Computed values

compound; space group; case; measured; method; remark; result
Cu6AuGe; P-6m2; -; -; r2SCAN; -; "CIE 1976 lightness 86; a* value 2; b* value 6; C*ab 6"
Zr2Si3C4Ge; I-4m2; -; -; HSE06; -; minimum optical phonon frequency ω_min at the Γ point (imaginary modes negative) 66.05 cm^-1
Ta3Tc; P4/mmm; (103) surface; -; r2SCAN; -; work function φ 4.38 eV
HfFeIrGa; F-43m; -; -; r2SCAN; -; "Hf phonon band center 149 cm^-1; Fe phonon band center 206 cm^-1; Ir phonon band center 136 cm^-1; Ga phonon band center 173 cm^-1"
MnSc2Se2S2; Cm; at 300 K; -; r2SCAN; -; "cubic anharmonicity of the forces at classical thermal amplitudes as a percentage of the harmonic term 19; 4ph percentage of the scattering rate of heat-carrying modes 8; coherences' conductivity κC as a percentage of total lattice thermal conductivity 7"
PtBiTe; Pmn21; +2.4% uniaxial strain along [001]; -; LDA; -; density of electronic states g(E) within roughly 0.2 eV on either side of the Fermi level 0.540 states/eV per atom
HgBr2; Cmc21; -; -; r2SCAN+rVV10 shifted to the HSE06 gap; -; "photon energy at which the direct absorption coefficient reaches 1 μm⁻¹ 3.67 eV; theoretical absorption threshold measured from the band-gap energy 0.36 eV; photon energy at which the direct absorption coefficient reaches 10 μm⁻¹ 4.15 eV; direct contribution to the absorption coefficient at 589 nm 0.00 per μm; ideal solar cell efficiency for a 0.5 μm thick absorber with direct absorption only 1.0 %"
Sr4PdTl3; P4/mmm; -; -; r2SCAN; -; N(EF) including spin-orbit coupling 0.21 per eV per atom
Ca3Pd4Ge4; Immm; -; -; r2SCAN; -; cell volume per atom 20.4 Å3/atom
MnRh2O4; Fd-3m; -; -; r2SCAN+U; -; magnetic moment per atom 0.00 μ_B/atom
NiGe(001) with a ZrGe2(010) overlayer; -; -; -; r2SCAN+rVV10; -; "ideal work of separation (W_sep) 2.50 J/m^2; shortest nearest-neighbor distance across the interface 2.42 Å; Φ(ZrGe2) − Φ(NiGe) -0.19 eV"
K2LiRhH6; P-3m1; -; -; r2SCAN; -; "magnitude of e²qQ/h at the H site 0.067 MHz; max. NQR freq. (H) 0.053 MHz"
Nb6As2S7; P-62m; -; -; B3LYP; -; E_form -0.99 eV atom⁻¹
Ba3ZrS5(112) surface; I4/mcm; terminated by a half layer of Ba4S2, with 2 S beneath; -; r2SCAN+rVV10; -; theoretical band gap energy at the crystal face 1.81 eV
Ge4Se3S; P-1; Cr on Ge's site, site 2i at 0.24 0.62 0.62; -; HSE06; -; "(-/0) level relative to the valence band maximum 1.36 eV; (-/0) level's depth below the conduction band minimum 0.10 eV"
Zn2SnO4; P4122; interstitial O, in the growth that favours it most; -; r2SCAN with HSE06 band edges; further charges may be stable; "defect formation energy at the valence band maximum (q = +1) 2.13 eV; defect formation energy at the valence band maximum (q = 0) 3.22 eV; defect formation energy at the valence band maximum (q = -1) 6.25 eV; defect formation energy at the valence band maximum (q = -2) 9.23 eV"
Ni7Si; Fm-3m; -; -; r2SCAN; -; magnetic moment per atom 0.46 μ_B/atom
HfMn2Ni9; P4/mmm; -; -; r2SCAN; -; "N(EF) including spin-orbit coupling 0.55 per eV per atom; SOC-corrected cohesive energy 4.73 eV atom⁻¹"
FeSbSe; P21/c; point defect Cl_Se, in the growth that favours it most; -; r2SCAN with HSE06 band edges; -; midgap formation energy 1.26 eV
Ru2ZrSi; Fm-3m; -; -; HSE06 + SOC; -; "undoped thermopower S at 600 K with relaxation time inversely proportional to the DOS 713 μV K⁻¹; undoped thermopower S at 900 K with relaxation time inversely proportional to the DOS 472 μV K⁻¹"
MgInSn; P2/m; -; -; r2SCAN; -; N(EF) including spin-orbit coupling 0.43 per eV per atom
C8H12MnN2O4S; Pmc21; -; -; r2SCAN+rVV10 shifted to the HSE06 gap; -; "RI (long-wavelength limit) 1.66; electronic contribution to the dielectric constant 2.75; refractive index n (λ = 589 nm) 1.68; Δn (long-wavelength limit) 0.085; birefringence Δn at 589 nm 0.093; Abbe number 44"
Pd5PtAg4; P4/mmm; -; -; r2SCAN; -; "bare intraband plasma frequency ħω_p 5.98 eV; unscreened plasma energy (minimum over polarisation directions) 5.00 eV; lowest bulk plasmon energy 22.65 eV; −ε1/ε2 at 633 nm 0.61; solar absorptance αs (opaque) 32 %; fraction of daylight transmitted by a 10-nm-thick film 29 %"
WNi4Ru; F-43m; -; -; r2SCAN; -; "magnitude of the Ni spin magnetic moment with spin-orbit coupling 0.44 Bohr magnetons; magnitude of the Ru spin magnetic moment with spin-orbit coupling 0.52 Bohr magnetons; total spin moment (SOC included) 1.96 μB per formula unit"
La5SnSi2; I4/mcm; -; -; r2SCAN; -; μ_Sn -0.05 Bohr magnetons
AlAs(110)/BeTe(110); -; -; -; r2SCAN+rVV10 with dielectric-dependent hybrid r2SCAN band edges; this method missed its lab check; electron barrier from BeTe into AlAs -0.72 eV
Li2SrPaF8; I-4; -; -; r2SCAN; -; "Pa 6d PDOS per atom integrated over occupied states 1.1; band center ε_6d − E_VBM of occupied Pa states -7.49 eV; Pa 5f PDOS per atom integrated over occupied states 1.6; band center ε_5f − E_VBM of occupied Pa states -2.48 eV; F 2p PDOS per atom integrated over occupied states 5.6; band center ε_2p − E_VBM of occupied F states -6.43 eV"
pyrochlore Sc2Si2O7; Fd-3m; point defect V_Si, in the growth that favours it most; -; r2SCAN with HSE06 band edges; further charges may be stable; "defect formation energy at the valence band maximum (q = +1) 6.09 eV; defect formation energy at the valence band maximum (q = 0) 7.23 eV; defect formation energy at the valence band maximum (q = -1) 9.68 eV; defect formation energy at the valence band maximum (q = -2) 11.62 eV; defect formation energy at the valence band maximum (q = -3) 13.31 eV; defect formation energy at the valence band maximum (q = -4) 15.63 eV"
RbZn2(HPO4)(PO4); P-1; vanadium-on-zinc substitution, site 2i at 0.31 0.39 0.89; -; DD-RSH-CAM; -; "(+/2+) level relative to the valence band maximum 2.00 eV; (+/2+) level's depth below the conduction band minimum 7.15 eV; (0/+) level relative to the valence band maximum 5.71 eV; (0/+) level's depth below the conduction band minimum 3.44 eV; (-/0) level relative to the valence band maximum 8.84 eV; (-/0) level's depth below the conduction band minimum 0.31 eV"
LaHfSbO6; P312; -1% biaxial strain in the (11-20) plane; -; r2SCAN; -; "onset of the high-absorption region (α ≥ 10/μm) 5.033 eV; optical reflectance for 589 nm light 10.97 %; refractive index n (λ = 589 nm) 1.991; absorption index k at 589 nm 0.000; refractive index n (λ = 193 nm) 2.331; absorption index k at 193 nm 0.477"
zinc-blende AlAs; -; -; band gap = 2.16 eV (approximate); HSE06@PBE; -; theoretical bandgap 2.09 eV
SnGeO4(001) surface; I41/a; -; -; r2SCAN; -; VBM depth below vacuum 8.20 eV